We ran r2SCAN + spin-orbit coupling on orthorhombic SrMgSi [Pnma] (remark: The undoped crystal's own electrons and holes change the coefficient by 10 μV/K or more up to 10¹⁸ per cm³ at 300 K, up to 10¹⁹ at 600 K and up to 10²⁰ at 900 K, and the second set's often at heavier doping and lower temperature too. Those values, of which some even have their sign reversed, hang on the gap, and on giving electrons and holes the same relaxation time. r2SCAN usually makes a gap too narrow. HSE06 gives these bands a gap of 0.35 eV) and found that its undoped c-axis Seebeck coefficient at room temperature is 162 uV/K, its undoped c-axis Seebeck coefficient at 600 K is 112 uV/K and its undoped c-axis Seebeck coefficient at 900 K is 88 uV/K.
We ran HSE06 + spin-orbit coupling on monoclinic BaAg2GeSe2S2 [C2] and found that its thermoelectric power of the undoped crystal at 600 K is -155 uV/K and its thermoelectric power of the undoped crystal at 900 K is -92 uV/K.
We ran HSE06 + spin-orbit coupling on trigonal Sr2CaBi2 [P-3m1] and found that its thermoelectric power of the undoped crystal at room temperature is -196 uV/K, its thermoelectric power of the undoped crystal at 600 K is -121 uV/K and its thermoelectric power of the undoped crystal at 900 K is -95 uV/K.
When monoclinic Bi2Te2Se [P21/m] is calculated with HSE06 + spin-orbit coupling, the thermoelectric power of the undoped crystal at room temperature is -168 uV/K, the thermoelectric power of the undoped crystal at 600 K is -141 uV/K and the thermoelectric power of the undoped crystal at 900 K is -139 uV/K.
When monoclinic As2Se2S [C2/m] is calculated with HSE06 + spin-orbit coupling, the Seebeck coefficient α (undoped, direction of maximum σ, T = 600 K) is -498 uV/K, the Seebeck coefficient α (undoped, direction of maximum σ, T = 900 K) is -400 uV/K, the Seebeck coefficient α without doping (second most conductive axis, T = 600 K) is -633 uV/K, the Seebeck coefficient α without doping (second most conductive axis, T = 900 K) is -416 uV/K, the Seebeck coefficient S of the undoped material at 600 K along the principal axis of lowest conductivity is 230 uV/K and the Seebeck coefficient S of the undoped material at 900 K along the principal axis of lowest conductivity is 118 uV/K.
When orthorhombic K2CuVSe4 [Fddd] is calculated with r2SCAN + spin-orbit coupling (remark: The undoped crystal's own electrons and holes change the coefficient by 10 μV/K or more up to 10¹⁸ per cm³ at 900 K, and the second set's often at heavier doping and lower temperature too. Those values hang on the gap, and on giving electrons and holes the same relaxation time. r2SCAN usually makes a gap too narrow), the intrinsic S_aa(600 K) is 440 uV/K, the intrinsic S_aa(900 K) is 381 uV/K and the undoped c-axis Seebeck coefficient at 900 K is -116 uV/K.
We ran r2SCAN + spin-orbit coupling on monoclinic FeTa2S6 [Cm] (remark: The undoped crystal's own electrons and holes change the coefficient by 10 μV/K or more up to 10¹⁸ per cm³ at 900 K, and the second set's often at heavier doping and lower temperature too. Those values hang on the gap, and on giving electrons and holes the same relaxation time. r2SCAN usually makes a gap too narrow) and found that its Seebeck coefficient α (undoped, direction of maximum σ, T = 600 K) is 61 uV/K, its Seebeck coefficient α (undoped, direction of maximum σ, T = 900 K) is 65 uV/K, its Seebeck coefficient α without doping (second most conductive axis, T = 600 K) is 91 uV/K, its Seebeck coefficient α without doping (second most conductive axis, T = 900 K) is 75 uV/K, its Seebeck coefficient S of the undoped material at 600 K along the principal axis of lowest conductivity is -860 uV/K and its Seebeck coefficient S of the undoped material at 900 K along the principal axis of lowest conductivity is -545 uV/K.
When β-AgVO3 [Cm] is calculated with r2SCAN + spin-orbit coupling (remark: The holes are so heavy that they may hop rather than move in bands, which the calculation assumes), the thermoelectric power of the undoped crystal at 900 K is -319 uV/K.
When monoclinic Cu2ZnSiSeS3 [Cm] is calculated with r2SCAN + spin-orbit coupling, the Seebeck coefficient α (undoped, direction of maximum σ, T = 900 K) is -486 uV/K, the Seebeck coefficient α without doping (second most conductive axis, T = 900 K) is -610 uV/K and the Seebeck coefficient S of the undoped material at 900 K along the principal axis of lowest conductivity is -569 uV/K.
When rhombohedral Ag3BiS3 [R3c] is calculated with HSE06 + spin-orbit coupling, the intrinsic S_aa(900 K) is 388 uV/K and the undoped c-axis Seebeck coefficient at 900 K is -164 uV/K.
We ran r2SCAN + spin-orbit coupling on monoclinic AgGe2As3 [Cc] (remark: The undoped crystal's own electrons and holes change the coefficient by 10 μV/K or more up to 10²⁰ per cm³ at 300 K, up to 10²⁰ at 600 K and up to 10²¹ at 900 K, and the second set's often at heavier doping and lower temperature too. Those values, of which some even have their sign reversed, hang on the overlap, and on giving electrons and holes the same relaxation time. r2SCAN can close a real gap. HSE06 gives these bands no gap) and found that its Seebeck coefficient S of the undoped material at room temperature along the principal axis of lowest conductivity is 2 uV/K, its Seebeck coefficient S of the undoped material at 600 K along the principal axis of lowest conductivity is -9 uV/K and its Seebeck coefficient S of the undoped material at 900 K along the principal axis of lowest conductivity is -22 uV/K.
When monoclinic SrP3 [C2/m] is calculated with HSE06 + spin-orbit coupling, the Seebeck coefficient S of the undoped material at room temperature along the principal axis of lowest conductivity is -482 uV/K, the Seebeck coefficient S of the undoped material at 600 K along the principal axis of lowest conductivity is -278 uV/K and the Seebeck coefficient S of the undoped material at 900 K along the principal axis of lowest conductivity is -226 uV/K.
We ran r2SCAN + spin-orbit coupling on hexagonal GaTe [P63/mmc] (remark: The undoped crystal's own electrons and holes change the coefficient by 10 μV/K or more up to 10¹⁸ per cm³ at 600 K and up to 10¹⁹ at 900 K, and the second set's often at heavier doping and lower temperature too. Those values hang on the gap, and on giving electrons and holes the same relaxation time. r2SCAN usually makes a gap too narrow. HSE06 gives these bands a gap of 0.78 eV) and found that its intrinsic S_aa(300 K) is -435 uV/K, its intrinsic S_aa(600 K) is -294 uV/K, its intrinsic S_aa(900 K) is -238 uV/K, its undoped c-axis Seebeck coefficient at room temperature is 370 uV/K, its undoped c-axis Seebeck coefficient at 600 K is 184 uV/K and its undoped c-axis Seebeck coefficient at 900 K is 114 uV/K.
When Ba2TaO3N [Cmcm] is calculated with r2SCAN + spin-orbit coupling, the thermoelectric power of the undoped crystal at 900 K is -260 uV/K.
When BaAg2SnSe3S [P1] is calculated with HSE06 + spin-orbit coupling, the thermoelectric power of the undoped crystal at 600 K is -126 uV/K and the thermoelectric power of the undoped crystal at 900 K is -52 uV/K.
We ran r2SCAN + spin-orbit coupling on tetragonal CuGa2AsTe2 [I-4m2] (remark: The undoped crystal's own electrons and holes change the coefficient by 10 μV/K or more up to 10¹⁹ per cm³ at 600 K and up to 10¹⁹ at 900 K, and the second set's often at heavier doping and lower temperature too. Those values, of which some even have their sign reversed, hang on the gap, and on giving electrons and holes the same relaxation time. r2SCAN usually makes a gap too narrow. HSE06 gives these bands a gap of 0.77 eV) and found that its intrinsic S_aa(300 K) is -340 uV/K, its intrinsic S_aa(600 K) is -228 uV/K, its intrinsic S_aa(900 K) is -182 uV/K, its undoped c-axis Seebeck coefficient at 600 K is -234 uV/K and its undoped c-axis Seebeck coefficient at 900 K is -188 uV/K.